r2SCAN meta-GGA run on orthorhombic AuBaSn (Imm2, #44), neutral O interstitial (O_i), 24-atom cell, from the pure elements finished: formation energy = -3.06 eV
r2SCAN meta-GGA run on hexagonal AsCHfNb (P63mc, #186) finished: 400–700 nm absorption cross section per volume of a sphere in water in the small-particle limit = 14 μm²/μm³, 700–1350 nm absorption cross section per volume of a sphere in water in the small-particle limit = 4.7 μm²/μm³
r2SCAN meta-GGA run on tetragonal CuFe2Rh3 (P4/mmm, #123) finished: interband contribution to ε2 at 3 eV = 20, interband contribution to ε2 at 5 eV = 6.2
r2SCAN meta-GGA run on tetragonal Mg6ScY (P4/mmm, #123) finished: wavelength at the reflectance minimum = 430 nm, dip reflectivity R_dip = 54 %
r2SCAN+U+rVV10 run on monoclinic B2MoO6 (P2/c, #13) finished: V/N = 10.9 Å³/atom
r2SCAN+rVV10 run on monoclinic BaCs2Pb2Se4 (C2/m, #12) finished: E_above_hull = 12 meV atom⁻¹, cohesion energy = 3.60 eV/atom, theoretical density = 5.62 g/cm3, spin-orbit-corrected formation energy per atom = -1.259 eV/atom
HSE06 hybrid DFT run on alpha-O3W (P4/ncc, #130), substitutional Mg impurity at the W site (MgW), 1 in 8 (remark: doubtful) finished: total spin magnetic moment of the cell = 3.999 μ_B
r2SCAN meta-GGA run on tetragonal CuLiO (I41/acd, #142) finished: Fröhlich αe = 0.76, Eb of the large electron polaron = 50.3 meV, phonon-renormalised electron mass (Fröhlich polaron) = 0.756 m₀, hole Fröhlich coupling constant α = 1.99, large hole polaron binding energy = 134.3 meV
r2SCAN+rVV10 run on monoclinic BrCeCl4Na (C2/m, #12) finished: Ce 5d orbital occupancy per atom = 2.0, Ce 4f orbital occupancy per atom = 1.0, Ce 4f-band center vs. VBM (occupied states) = -0.84 eV, Br 4p orbital occupancy per atom = 5.2, Br 4p-band center vs. VBM (occupied states) = -1.05 eV, Cl 3p orbital occupancy per atom = 5.4
r2SCAN meta-GGA run on rhombohedral Au3Cs2F12Na (R-3, #148) finished: E_above_hull = 0.0 meV atom⁻¹, cohesion energy = 3.24 eV/atom, theoretical density = 5.68 g/cm3, spin-orbit-corrected formation energy per atom = -1.968 eV/atom
r2SCAN+rVV10 run on MoSi2N4 (R3m), (11-20) surface finished: surface energy = 3.53 J/m2
r2SCAN meta-GGA run on monoclinic Ge4Ni3Pt (Pm, #6) finished: reflectivity (450 nm) = 49 %, reflectivity (550 nm) = 54 %, reflectivity (633 nm) = 55 %, reflectivity (650 nm) = 55 %
r2SCAN+rVV10 run on orthorhombic CaO3Sn2 (Pnma, #62), (010) surface finished: surface ionisation energy = 5.07 eV
r2SCAN meta-GGA run on monoclinic AlPb2Zr5 (C2/c, #15), substitutional Sn impurity at the Al site (SnAl), 1 in 4 finished: substitutional energy = -0.31 eV
r2SCAN+rVV10 run on monoclinic Br6CePt (C2/m, #12) finished: VB1–VB2 splitting = 0.39 eV
r2SCAN meta-GGA run on tetragonal Rh5UZn2 (I4/mmm, #139) finished: Zn 3d orbital occupancy per atom = 10, occupied Zn 3d band center relative to the Fermi level = -7.24 eV
r2SCAN+rVV10 run on tetragonal AcClTe (P4/nmm, #129) finished: V/N = 30.8 Å³/atom
r2SCAN + spin-orbit coupling run on Ca(NH2)2 (P21/c) finished: SOC-induced valence-band spin splitting = 0.00 meV, linear-in-k valence-band spin-splitting parameter = 0.00 eV Å, conduction-electron spin splitting = 0.00 meV, spin-splitting parameter α of the conduction band = 0.00 eV Å
r2SCAN meta-GGA run on Heusler GaNi2Ti (Fm-3m, #225), (111) surface, terminated by half a plane of Ga, with Ni beneath finished: work function φ = 4.90 eV
r2SCAN+rVV10, for the best-conducting or the mean polarisation run on monoclinic Bi2F7Hg4O3Ta (Pc, #7), wavelength: 633, thickness: 10 finished: energy of the first plasmon for the polarisation of highest conductivity or averaged over polarisations = 2.65 eV
sX-LDA run on rhombohedral Al2B2GaSb5 (R3m, #160) finished: theoretical energy gap = 0.00 eV
r2SCAN+rVV10 with HSE06 band edges run on YGe3 (010)/BP (100) Schottky contact (remark: this method failed a lab check: a barrier's change between two metals on one substrate) finished: Ec − EF at the interface = 1.59 eV, EF − Ev at the interface = 0.364 eV
r2SCAN meta-GGA run on AcGaRuO6 (P-31c) finished: Ru-site μ_spin magnitude (incl. SOC) = 0.98 μ_B
r2SCAN meta-GGA run on tetragonal OSc2Sn2Ti2 (I4/mmm, #139) finished: largest sphere-integrated spin magnetisation = 0.71 μ_B